Simulation summary

Calculations on a native scandium interstitial in KSc2F7 (potassium scandium fluoride) [Cmmm] with r2SCAN with HSE06 band edges (remark: further charges may be stable) yield a FWHM at room temperature of the luminescence from hole capture by a centre of charge +2 of 0.77 eV.
Calculations on Sn on Sb's site in GeSb4S7 [P21/m] (site 2e at 0.85 0.25 0.45) with r2SCAN+rVV10 with HSE06 band edges (remark: further charges may be stable) yield a PL band width W(300 K) for electron capture by the 0 state of 0.40 eV.
Calculations on K on Ba's site in Ba2LaSbO6 [R-3] with r2SCAN with HSE06 band edges yield a PL band width W(300 K) for electron capture by the 0 state of 0.71 eV.
Calculations on a fluorine-on-oxygen substitution in PdGeO4 [C2/m] (lattice site 4i, frac. coords [0.11, 0, 0.38]) with r2SCAN+rVV10 with HSE06 band edges (remark: further charges may be stable) yield a FWHM at room temperature of the luminescence from hole capture by a centre of charge 0 of 0.54 eV.
Calculations on a selenium-on-gallium antisite defect in CaGa2Se4 (calcium gallium selenide) [I422] with r2SCAN+rVV10 with HSE06 band edges (remark: further charges may be stable) yield a PL band width W(300 K) for electron capture by the 0 state of 0.39 eV.
Calculations on the oxygen vacancy in MgMoTeO6 [P21212] (4c site (0.15, 0.28, 0.57)) with r2SCAN+rVV10 with HSE06 band edges (remark: further charges may be stable) yield a FWHM at room temperature of the luminescence from hole capture by a centre of charge +1 of 0.70 eV.
Calculations on H vacancy in cotunnite-type CaH2 [Pnma] (site 4c at 0.36 0.25 0.43) with r2SCAN with HSE06 band edges (remark: further charges may be stable) yield a FWHM at room temperature of the luminescence from hole capture by a centre of charge 0 of 0.69 eV.
With r2SCAN with HSE06 band edges, we obtain for Ta on Bi's site in BiTa7O19 [P-6c2] a FWHM at room temperature of the luminescence from hole capture by a centre of charge +1 of 0.58 eV.
With r2SCAN with HSE06 band edges, we obtain for a molybdenum-on-yttrium antisite defect in Y2MoO3(SeO3)3 [P-1] (lattice site 2i, frac. coords [0.2, 0.18, 0.17]) a PL band width W(300 K) for electron capture by the +2 state of 0.58 eV.
With HSE06, we obtain for a vanadium-on-scandium substitution in ordered Sc0.25Ga0.75N [Cm] (remark: further charges may be stable) a PL band width W(300 K) for electron capture by the +2 state of 0.58 eV.
Calculations on a chlorine-on-oxygen substitution in wolframite InNbO4 (on the 4g position, fractional coordinates 0.24, 0.12, 0.6) with r2SCAN with HSE06 band edges yield a FWHM at room temperature of the luminescence from hole capture by a centre of charge 0 of 0.62 eV.
Calculations on a chlorine-on-oxygen substitution in Rb2WO4 (rubidium tungsten oxide) [C2/m] (8j site at (0.14, 0.27, 0.08)) with r2SCAN with HSE06 band edges (remark: further charges may be stable) yield a FWHM at room temperature of the luminescence from hole capture by a centre of charge 0 of 0.74 eV.
Calculations on the oxygen vacancy in BiScO3 (bismuth scandium oxide) [R3c] with r2SCAN with HSE06 band edges (remark: further charges may be stable) yield a FWHM at room temperature of the luminescence from hole capture by a centre of charge 0 of 0.53 eV.